Calculated properties

crystal & space group & theory & refractive index for light polarized perpendicular to the c axis & index of refraction for c-polarized light \\
\hline
MgCdSe2 & P-4m2 & r2SCAN and r2SCAN+rVV10 & 2.279 & 2.267 \\